Calculated properties

When NiBO3 [R-3c] is calculated with r2SCAN+rVV10, the D_calc is 4.80 g/cc, the cohesive energy (E_coh) is 5.77 eV per atom and the density of states at the Fermi level is 0.12 per eV per atom. We ran r2SCAN+U on ferrous chromate [Cmcm] and found that its D_calc is 4.00 g/cc and its density of states at the Fermi level is 0.18 per eV per atom. We ran DFT (PBE) on MnCoAsO6 [P42nm] and found that its D_calc is 5.65 g/cc, its energy above the convex hull of competing phases is 2 meV per atom and its cohesive energy (E_coh) is 4.66 eV per atom. When Al2Bi3Te3Br6Cl3 [Cm] (NM calculation) is calculated with r2SCAN+D4, the D_calc is 4.54 g/cc.